First-principles data

GdAgZnP2 (space group P3m1) by r²SCAN → energy above hull (E_hull) 55 meV atom⁻¹, cohesive energy 3.82 eV per atom, mass per unit volume 6.66 g/cm^3
AgZnAsS3 (space group Cc), holes in the valence band by r2SCAN + SOC → thermoelectric power at 300 K and a carrier density of 1e+18 cm⁻³ 608 μV/K, thermoelectric power at 300 K and a carrier density of 1e+19 cm⁻³ 411 μV/K, thermoelectric power at 300 K and a carrier density of 1e+20 cm⁻³ 222 μV/K, thermoelectric power at 300 K and a carrier density of 1e+21 cm⁻³ 84 μV/K
Pt5PdAg2 (space group C2/m), neutral Pt vacancy (next to 4 Pd and 8 Pt), 32-atom cell by r²SCAN → average DOS within approximately ±0.4 eV of the Fermi level 1.086 states/eV per atom
CaIr2In7 (space group I4/mmm), neutral Ir vacancy, 30-atom simulation cell, with respect to the elemental phases by r²SCAN → E_form 0.8 eV
Cu6SnWSe8 (space group F-43m) by r²SCAN → DOS effective mass md* of the conduction band 0.12 m_e, effective conduction band density of states (300 K) 1e+18 cm⁻³, energy separation to the next conduction band 0.87 eV, effective mass of a hole (m*h) 0.95 m_e, hole density-of-states effective mass 2.6 m_e, valence-band effective DOS at 300 K 1.1e+20 cm⁻³
I-42d copper gallium diselenide (101) with a P63mc cadmium selenide (11-20) overlayer by r2SCAN+rVV10 → work of separation per unit area 0.471 J m-2, closest atomic contact across the interface 2.49 angstrom, interface dipole potential step ΔV -0.168 eV
LaYSe3 (space group Pnma) by r2SCAN+rVV10 → La RMS displacement per axis at 298 K 0.084 angstrom, Y RMS displacement per axis at 298 K 0.090 angstrom, Se RMS displacement per axis at 298 K 0.089 angstrom
Y3Pd2PtIn3 (space group P-62m) by r²SCAN → absorption cross section per particle volume (C_abs/V) for a small sphere immersed in water, 400 to 700 nm 17 μm²/μm³, absorption cross section per particle volume (C_abs/V) for a small sphere immersed in water, 700 to 1350 nm 6.8 μm²/μm³